δ′-LiAl3 (Pm-3m)
functional: PBE
unit cell volume: 65.12 Å³
number of atoms in the cell: 4
volume per atom: 16.28 Å³